formula & space group & theory & result \\
\hline
CsRbPbF6 & P312 & r²SCAN & electron mass (in the ab plane) 1.5 m_e; electron mass (along c) 1.5 m_e \\
K2BaP2O7 & R32 & r²SCAN & electron mass (in the ab plane) 0.53 m_e; electron mass (along c) 0.55 m_e \\
Ga$_{4}$O$_{9}$Sb$_{2}$ & #55 & r²SCAN & electron mass (along a) 0.51 m_e; electron mass (along c) 0.60 m_e; electron mass (along b) 1.4 m_e \\
O3-type CrNaS$_{2}$ & - & r²SCAN & electron mass (in the ab plane) 0.65 m_e; electron mass (along c) 1.2 m_e \\
Cr$_{2}$Rb$_{2}$S$_{6}$U & #12 & r²SCAN+rVV10 & electron mass (along a) 0.81 m_e; electron mass (along b) 0.83 m_e; electron mass (normal to the ab plane) 5.2 m_e \\
AlBr$_{6}$Mn & #12 & r²SCAN+U+rVV10 & electron mass (at 22° from the normal to the ab plane) 1.0 m_e; electron mass (along b) 2.7 m_e; electron mass (at 20° from [101]) 46 m_e \\
GaInTe$_{3}$ & #14 & r²SCAN+rVV10 & electron mass (at 12° from a) 0.39 m_e; electron mass (at 12° from the normal to the ab plane) 0.64 m_e; electron mass (along b) 0.77 m_e \\
Ca$_{5}$MnO$_{6}$ & #12 & r²SCAN+U & electron mass (at 12° from the normal to the ab plane) 0.63 m_e; electron mass (across that direction) 0.73 m_e \\
BaCs$_{2}$O$_{7}$V$_{2}$ & #166 & r²SCAN & electron mass (in the ab plane) 4.0 m_e; electron mass (along c) 2.7 m_e \\
F$_{22}$O$_{2}$SrZr$_{6}$ & #186 & r²SCAN & electron mass (along c) 22 m_e \\
IrO$_{4}$Sr & #36 & r²SCAN & electron mass (along a) 0.44 m_e; electron mass (along c) 2.9 m_e; electron mass (along b) 7.0 m_e \\
monoclinic P$_{4}$Ru & - & r²SCAN & electron mass (along b) 0.50 m_e; electron mass (at 4° from a) 0.64 m_e; electron mass (at 4° from the normal to the ab plane) 2.5 m_e \\
CsGa(SO4)2 & P-3 & r²SCAN & electron mass (in the ab plane) 0.63 m_e; electron mass (along c) 0.71 m_e \\
Cs$_{3}$CuK$_{2}$Sb$_{2}$ & #166 & r²SCAN+rVV10 & electron mass (in the ab plane) 0.45 m_e; electron mass (along c) 0.34 m_e \\
O$_{3}$TeZn & #61 & r²SCAN & electron mass (along b) 1.6 m_e; electron mass (along a) 1.7 m_e; electron mass (along c) 1.9 m_e \\
AuCl$_{4}$Li & #15 & r²SCAN & electron mass (along b) 2.3 m_e; electron mass (at 2° from the normal to the ab plane) 2.5 m_e; electron mass (at 2° from a) 9.5 m_e \\
Ba4PtRe2O12 & C2/m & r²SCAN & electron mass (along b) 0.98 m_e; electron mass (at 6° from c) 1.4 m_e; electron mass (at 6° from the normal to the bc plane) 3.4 m_e \\
Ag$_{6}$S$_{2}$Te & #15 & r²SCAN & electron mass (at 2° from [10−1]) 0.15 m_e; electron mass (along b) 0.20 m_e; electron mass (at 22° from the normal to the ab plane) 0.22 m_e \\
F$_{8}$HgLi$_{2}$Zr & #82 & r²SCAN & electron mass (in the ab plane) 1.1 m_e; electron mass (along c) 1.2 m_e \\
Br$_{3}$GeITl$_{2}$ & #107 & r²SCAN+rVV10 & electron mass (in the ab plane) 0.16 m_e; electron mass (along c) 7.1 m_e \\
Bi$_{6}$MgO$_{20}$P$_{4}$ & #2 & r²SCAN & electron mass (at 6° from [111]) 0.67 m_e; electron mass (at 13° from [11−1]) 2.4 m_e; electron mass (at 2° from [1−10]) 3.6 m_e \\
Ca$_{2}$GaInS$_{5}$ & #36 & r²SCAN & electron mass (along a) 0.21 m_e; electron mass (along c) 0.78 m_e; electron mass (along b) 1.4 m_e \\
CsBiSe2 & R3m & r²SCAN+rVV10 & electron mass (in the ab plane) 0.15 m_e; electron mass (along c) 0.89 m_e \\
Na3FeSiO4(CO3) & P21/m & r²SCAN+U & electron mass (along a) 7.5 m_e \\